Computed values

Calculations on Li7NpO6 in R3 with HSE yield a calculated band gap of 3.30 eV.
With HSE, we obtain for Be2Br6HgRb2 in No. 2 a calculated band gap of 4.99 eV.